Calculated properties

Calculations on TiSnF6 (C2/c) with hybrid DFT (HSE06) yield an electronic permittivity of 2.82, a refractive index of 1.68, a birefringence of 0.053, a reflectance below the gap of 0.064 and an electronic polarisability of 10.6 Å³ per formula unit.

Calculations on amorphous Lu0.9Si0.1O1.55 on Ge with DFT (r2SCAN) (remark: a learned potential made the glass; this method failed its lab check) yield an insulator density of 8.596 g/cm³ and an insulator's optical permittivity of 3.506.

With DFT (r2SCAN), we obtain for FeAu3 (P4/mmm) a states at the Fermi level per eV per atom of its element (Fe 3d) of 0.93 and a states at the Fermi level per eV per atom of its element (Au 5d) of 0.10.

With r²SCAN+rVV10, we obtain for Pt3Sn(111) on a B-type pentoxide-structured Ta2O5(110) substrate (remark: this method failed a lab check: a work of adhesion's change between two substrates) a work of separation of 1.02 J/m², a work of adhesion (at most twice the metal's surface energy) of 1.02 J/m² and a contact angle of 114 degrees.

With DFT (r2SCAN), we obtain for Sr2Ca5Mg (I4/mmm) a resistivity times mean free path along worst axis of 36.5 ×10⁻¹⁶ Ω m².

With DFT (r2SCAN), we obtain for Li3IrO4 (C2/m) a mean Bader basin volume (Li) of 2.9 Å³, a mean Bader basin volume (Ir) of 11.4 Å³ and a mean Bader basin volume (O) of 12.9 Å³.

Calculations on sulfur at the oxygen position (SO) in TeO2 glass with hybrid DFT (HSE06) (remark: this method missed its lab check; a learned potential made the glass; only 2 of 6 sites gave a value) yield a standard deviation over sites of the vertical level above valence band (charge +1 to +2) of 0.12 eV.

With r²SCAN+rVV10, we obtain for Nb3Te4 (P63/m) a density of 7.20 g/cm³, an energy above competing phases of -33 meV/atom, a cohesive energy of 4.89 eV/atom and a states at Fermi level of 0.48 per eV per atom.

Calculations on C11H10Br2O2 (P-1) with r²SCAN+rVV10 yield a mean Bader basin volume (C) of 9.2 Å³, a mean Bader basin volume (H) of 6.3 Å³, a mean Bader basin volume (O) of 15.4 Å³ and a mean Bader basin volume (Br) of 34.1 Å³.

With DFT (r2SCAN), we obtain for Ni2Be (I4/mmm) (remark: the magnetic order is undecided) a largest atomic moment of 0.19 μB, a magnetisation of 0.00 T, a size of the spin polarisation at Fermi level of 0.00 % and a lead of parallel spins over the best other order of -1 meV per magnetic atom.

With DFT (r2SCAN), we obtain for 4H-GaSb (P63mc) a formation energy of -0.2 eV/atom. Measurements on GaSb (F-43m) find a formation enthalpy of -41.8 kJ/mol, or -0.217 eV/atom (298 K).

With r²SCAN+rVV10, we obtain for Rb2Se3 (Cmc21) an energy above hull of 0.0 meV/atom, a cohesive energy of 2.92 eV/atom and a density of 4.10 g/cm³.